Calculated properties

| Crystal | Symmetry | Method | Result |
|---|---|---|---|
| Ag1 Pd3 Sb4 Sr2 | P-4m2, No. 115 | r2SCAN meta-GGA | Sr 4d partial density of states at the Fermi level per eV per Sr atom 0.25; Pd 4d partial density of states at the Fermi level per eV per Pd atom 0.27; Ag 4d partial density of states at the Fermi level per eV per Ag atom 0.083; Sb 5s partial density of states at the Fermi level per eV per Sb atom 0.042; Sb 5p partial density of states at the Fermi level per eV per Sb atom 0.47 |
| Ga1 In5 Sr6 | Cmmm, No. 65 | r2SCAN meta-GGA | Sr 4d partial density of states at the Fermi level per eV per Sr atom 0.37; In 5s partial density of states at the Fermi level per eV per In atom 0.048; In 5p partial density of states at the Fermi level per eV per In atom 0.54; Ga 4s partial density of states at the Fermi level per eV per Ga atom 0.045; Ga 4p partial density of states at the Fermi level per eV per Ga atom 0.67 |
| Y2Co2Te | P63/mmc | r2SCAN meta-GGA | Y 4d partial density of states at the Fermi level per eV per Y atom 0.48; Co 3d partial density of states at the Fermi level per eV per Co atom 0.22; Te 5s partial density of states at the Fermi level per eV per Te atom 0.006; Te 5p partial density of states at the Fermi level per eV per Te atom 0.054 |
| V8Cr | I4/mmm | r2SCAN meta-GGA | V 3d partial density of states at the Fermi level per eV per V atom 1.12; Cr 3d partial density of states at the Fermi level per eV per Cr atom 0.96 |
| Ag5 Ga4 Zn1 | C2/m, No. 12 | r2SCAN meta-GGA | Ag 4d partial density of states at the Fermi level per eV per Ag atom 0.053; Zn 3d partial density of states at the Fermi level per eV per Zn atom 0.012; Ga 4s partial density of states at the Fermi level per eV per Ga atom 0.094; Ga 4p partial density of states at the Fermi level per eV per Ga atom 0.39 |
| In3 Pd4 Zn1 | P4/mmm, No. 123 | r2SCAN meta-GGA | Pd 4d partial density of states at the Fermi level per eV per Pd atom 0.22; Zn 3d partial density of states at the Fermi level per eV per Zn atom 0.008; In 5s partial density of states at the Fermi level per eV per In atom 0.087; In 5p partial density of states at the Fermi level per eV per In atom 0.32 |
| Y3NiZn | Fmmm | r2SCAN meta-GGA | Y 4d partial density of states at the Fermi level per eV per Y atom 0.94; Ni 3d partial density of states at the Fermi level per eV per Ni atom 0.40; Zn 3d partial density of states at the Fermi level per eV per Zn atom 0.017 |
| Au2 Sn1 Sr2 | Immm, No. 71 | r2SCAN meta-GGA | Sr 4d partial density of states at the Fermi level per eV per Sr atom 0.25; Au 5d partial density of states at the Fermi level per eV per Au atom 0.050; Sn 5s partial density of states at the Fermi level per eV per Sn atom 0.018; Sn 5p partial density of states at the Fermi level per eV per Sn atom 0.40 |
| Sc8P3Te3S | R-3m | r2SCAN meta-GGA | Sc 3d partial density of states at the Fermi level per eV per Sc atom 0.76; P 3p partial density of states at the Fermi level per eV per P atom 0.053; Te 5s partial density of states at the Fermi level per eV per Te atom 0.005; Te 5p partial density of states at the Fermi level per eV per Te atom 0.083; S 3p partial density of states at the Fermi level per eV per S atom 0.031 |
| MnRh14Zn | Amm2 | r2SCAN meta-GGA | Mn 3d partial density of states at the Fermi level per eV per Mn atom 0.45; Rh 4d partial density of states at the Fermi level per eV per Rh atom 1.26; Zn 3d partial density of states at the Fermi level per eV per Zn atom 0.024 |
| Ca1 Ga2 Zn10 | Fmmm, No. 69 | r2SCAN meta-GGA | Ca 3d partial density of states at the Fermi level per eV per Ca atom 0.35; Zn 3d partial density of states at the Fermi level per eV per Zn atom 0.007; Ga 4s partial density of states at the Fermi level per eV per Ga atom 0.072; Ga 4p partial density of states at the Fermi level per eV per Ga atom 0.25 |
| Mn8Ge2B3 | Pmmn | r2SCAN meta-GGA | Mn 3d partial density of states at the Fermi level per eV per Mn atom 0.39; Ge 4s partial density of states at the Fermi level per eV per Ge atom 0.018; Ge 4p partial density of states at the Fermi level per eV per Ge atom 0.16; B 2p partial density of states at the Fermi level per eV per B atom 0.083 |
| HfTiRuRh | P4mm | r2SCAN meta-GGA | Hf 5d partial density of states at the Fermi level per eV per Hf atom 0.46; Ti 3d partial density of states at the Fermi level per eV per Ti atom 0.94; Ru 4d partial density of states at the Fermi level per eV per Ru atom 0.36; Rh 4d partial density of states at the Fermi level per eV per Rh atom 0.64 |
| ordered Zr0.5Ti0.5Pd | P2_1/m, No. 11 | r2SCAN meta-GGA | Zr 4d partial density of states at the Fermi level per eV per Zr atom 0.97; Ti 3d partial density of states at the Fermi level per eV per Ti atom 1.18; Pd 4d partial density of states at the Fermi level per eV per Pd atom 0.19 |
| La4Rh12B3As | Im-3m | r2SCAN meta-GGA | La 5d partial density of states at the Fermi level per eV per La atom 0.079; La 4f partial density of states at the Fermi level per eV per La atom 0.009; Rh 4d partial density of states at the Fermi level per eV per Rh atom 0.93; B 2p partial density of states at the Fermi level per eV per B atom 0.031; As 4s partial density of states at the Fermi level per eV per As atom 0.002; As 4p partial density of states at the Fermi level per eV per As atom 0.063 |
| Cu5 La1 Mg1 | Pnma, No. 62 | r2SCAN meta-GGA | La 5d partial density of states at the Fermi level per eV per La atom 0.87; La 4f partial density of states at the Fermi level per eV per La atom 0.12; Cu 3d partial density of states at the Fermi level per eV per Cu atom 0.087 |